Simulation summary

Sr2Ca3Pd4 (P21/c) was studied in r2SCAN, where its energy above hull (E_hull) equals 0.0 meV per atom, its E_coh per atom equals 3.55 eV/atom, its D(E_F) equals 0.37 per eV per atom, its unenhanced Sommerfeld coefficient γ equals 7.83 mJ/(mol K²) and its mass density equals 5.14 g/cm³.
monoclinic HfNbNiGe2 (C2/m, no. 12) was studied in r2SCAN, where its energy above hull (E_hull) equals 61 meV per atom, its E_coh per atom equals 5.65 eV/atom, its D(E_F) equals 0.46 per eV per atom, its unenhanced Sommerfeld coefficient γ equals 5.40 mJ/(mol K²), its mass density equals 10.06 g/cm³ and its formation energy with SOC equals -0.606 eV/atom.
Within r2SCAN, orthorhombic Ca6Ga5Al (Cmmm, no. 65) is found to have an energy above hull (E_hull) of 74 meV per atom, an E_coh per atom of 2.95 eV/atom, a D(E_F) of 0.43 per eV per atom, an unenhanced Sommerfeld coefficient γ of 12.0 mJ/(mol K²) and a mass density of 3.49 g/cm³.
Within r2SCAN, tetragonal TaW4Mo4 (I4/mmm, no. 139) is found to have an energy above hull (E_hull) of 3 meV per atom, an E_coh per atom of 7.00 eV/atom, a D(E_F) of 0.40 per eV per atom, an unenhanced Sommerfeld coefficient γ of 8.46 mJ/(mol K²), a mass density of 15.01 g/cm³ and a formation energy with SOC of -0.066 eV/atom.
amorphous 29.9Al₂O₃·50.7ZnO·19.4In₂O₃ was studied in r²SCAN+rVV10 (remark: a learned potential made the glass), where its vibrational entropy at 300 K equals 2.30 k_B per atom and its zero point energy E_ZP equals 72.3 meV per atom.
When Ga (Cmce) is measured, the heat capacity is 25.9 J/(mol K) (293 K). Within r2SCAN, orthorhombic Ga (Cmcm, no. 63) is found to have a heat capacity at constant volume (50 K) of 13.4 J/(mol K), a heat capacity at constant volume (100 K) of 20.4 J/(mol K), a heat capacity at constant volume (200 K) of 23.6 J/(mol K), a heat capacity at constant volume (298 K) of 24.3 J/(mol K), a heat capacity at constant volume (600 K) of 24.8 J/(mol K) and a heat capacity at constant volume (1000 K) of 24.9 J/(mol K).
Within r²SCAN, harmonic, at constant volume, hexagonal Zr2AuC (P63/mmc, no. 194) is found to have a r2SCAN harmonic phonon heat capacity at 298 K of 86.8 J/(mol K).
Within r2SCAN, tetragonal ZrRh4Sn3 (I4/mmm, no. 139) is found to have an energy above hull (E_hull) of 115 meV per atom, an E_coh per atom of 5.20 eV/atom, a D(E_F) of 0.60 per eV per atom, an unenhanced Sommerfeld coefficient γ of 11.36 mJ/(mol K²), a mass density of 10.5 g/cm³ and a formation energy with SOC of -0.544 eV/atom.
monoclinic Ti6IrPt5 (C2/m, no. 12) was studied in r2SCAN, where its energy above hull (E_hull) equals 21 meV per atom, its E_coh per atom equals 6.28 eV/atom, its D(E_F) equals 0.58 per eV per atom, its unenhanced Sommerfeld coefficient γ equals 16.4 mJ/(mol K²), its mass density equals 13.17 g/cm³ and its formation energy with SOC equals -0.967 eV/atom.
Within r²SCAN+rVV10, orthorhombic Na2AuBi (Cmcm, no. 63) is found to have a phonon entropy at 50 K of 41.6 J/(mol K), a phonon entropy at 100 K of 89.6 J/(mol K), a phonon entropy at 200 K of 151.6 J/(mol K), a phonon entropy at 298 K of 190.0 J/(mol K), a phonon entropy at 600 K of 258.8 J/(mol K) and a phonon entropy at 1000 K of 309.6 J/(mol K).
Within PBEsol+DMFT, tetragonal PtRuNi2Si2 (P4mm, no. 99) is found to have an electronic specific heat coefficient of 9.588 mJ/(mol K²).
Within r2SCAN, Cu3Nb2O8 (P-1) is found to have a phonon entropy at 50 K of 16 J/(mol K), a phonon entropy at 100 K of 61 J/(mol K), a phonon entropy at 200 K of 166 J/(mol K), a phonon entropy at 298 K of 256 J/(mol K), a phonon entropy at 600 K of 451 J/(mol K) and a phonon entropy at 1000 K of 610 J/(mol K).
cubic Ni2AuIn (Pm-3m, no. 221) was studied in PBEsol+DMFT, where its electronic specific heat coefficient equals 8.116 mJ/(mol K²).
orthorhombic RuNiAl2 (Cmmm, no. 65) was studied in PBEsol+DMFT, where its electronic specific heat coefficient equals 2.364 mJ/(mol K²).
orthorhombic SrAu5In2 (Immm, no. 71) was studied in r2SCAN, where its energy above hull (E_hull) equals 47 meV per atom, its E_coh per atom equals 3.39 eV/atom, its D(E_F) equals 0.30 per eV per atom, its unenhanced Sommerfeld coefficient γ equals 5.60 mJ/(mol K²), its mass density equals 11.93 g/cm³ and its formation energy with SOC equals -0.426 eV/atom.
Within r2SCAN, rhombohedral Ca2Al7 (R-3m, no. 166) is found to have an energy above hull (E_hull) of 23 meV per atom, an E_coh per atom of 3.48 eV/atom, a D(E_F) of 0.40 per eV per atom, an unenhanced Sommerfeld coefficient γ of 8.55 mJ/(mol K²) and a mass density of 2.46 g/cm³.
orthorhombic Y2BiIrO8 (Cmmm, no. 65) was studied in r2SCAN, where its heat capacity at constant volume (50 K) equals 41 J/(mol K), its heat capacity at constant volume (100 K) equals 102 J/(mol K), its heat capacity at constant volume (200 K) equals 190 J/(mol K), its heat capacity at constant volume (298 K) equals 235 J/(mol K), its heat capacity at constant volume (600 K) equals 280 J/(mol K) and its heat capacity at constant volume (1000 K) equals 292 J/(mol K).
tetragonal CaCo2Ge2 (P4/nmm, no. 129) was studied in r2SCAN, where its energy above hull (E_hull) equals 100 meV per atom, its E_coh per atom equals 4.16 eV/atom, its D(E_F) equals 0.62 per eV per atom, its unenhanced Sommerfeld coefficient γ equals 7.35 mJ/(mol K²) and its mass density equals 6.27 g/cm³.
Within r2SCAN, hexagonal Cu3Au3Zn (P63/m, no. 176) is found to have an energy above hull (E_hull) of 17 meV per atom, an E_coh per atom of 3.44 eV/atom, a D(E_F) of 0.26 per eV per atom, an unenhanced Sommerfeld coefficient γ of 4.34 mJ/(mol K²), a mass density of 13.87 g/cm³ and a formation energy with SOC of -0.099 eV/atom.
Within PBEsol+DMFT, rhombohedral Ta2W3Mo2 (R-3m, no. 166) is found to have an electronic specific heat coefficient of 6.776 mJ/(mol K²).
Sc3SnS6 (R-3) was studied in r2SCAN, where its heat capacity at constant volume (50 K) equals 47 J/(mol K), its heat capacity at constant volume (100 K) equals 128 J/(mol K), its heat capacity at constant volume (200 K) equals 203 J/(mol K), its heat capacity at constant volume (298 K) equals 227 J/(mol K), its heat capacity at constant volume (600 K) equals 243 J/(mol K) and its heat capacity at constant volume (1000 K) equals 247 J/(mol K).
Within r²SCAN+rVV10, amorphous SiZrOxNy (Si:Zr = 75:25, O:N = 38:62) (remark: a learned potential made the glass) is found to have a vibrational entropy at 300 K of 1.56 k_B per atom and a zero point energy E_ZP of 99.3 meV per atom.
Within PBEsol+DMFT, Nb3AlC (Cmcm) is found to have an electronic specific heat coefficient of 5.490 mJ/(mol K²).
tetragonal CrSnMoO6 (P42nm, no. 102) was studied in r²SCAN+U, where its heat capacity at constant volume (50 K) equals 13.5 J/(mol K), its heat capacity at constant volume (100 K) equals 52.2 J/(mol K), its heat capacity at constant volume (200 K) equals 122.4 J/(mol K), its heat capacity at constant volume (298 K) equals 162.9 J/(mol K), its heat capacity at constant volume (600 K) equals 205.2 J/(mol K) and its heat capacity at constant volume (1000 K) equals 216.9 J/(mol K).